Simulation summary

[GGA-PBE] cotunnite-type BaH2: total magnetic moment = 0.00 μB/formula unit
[PW91] L10 MnGa in P4/mmm (remark: other calculations of this phase find no net moment): total magnetic moment = 2.34 μB/formula unit
[GGA-PBE] CaPt3 in Pm-3m: total magnetic moment = 0.00 μB/formula unit
[HSE06] Na2Mo2O7 in C2/m: total magnetic moment = 0.00 μB/formula unit
[r²SCAN+rVV10] ScCd2Sn in P4/mmm: total magnetic moment = 0.00 μB/formula unit
[r²SCAN+rVV10] Zn2CoSe3·8H2O in Pmn21 (remark: the magnetic order is undecided): total magnetic moment = 0.00 μB/formula unit
[WC] NbVF6 in I4/mmm: total magnetic moment = 0.00 μB/formula unit
[r²SCAN] Ca2LuRuO6 in P21/c: total magnetic moment = 0.00 μB/formula unit
[GGA-PBEsol] Mn2P2O7 in P21/c (remark: not the ground state): total magnetic moment = 10.00 μB/formula unit
[GGA-PBE] Cs3Fe3O4(SeO4)2 in C2: total magnetic moment = 0.00 μB/formula unit
[r²SCAN] Zn2HfO4 in Pc: total magnetic moment = 0.00 μB/formula unit
[MS-PBEl] KEuO2 in R-3m: total magnetic moment = 6.0 μB/formula unit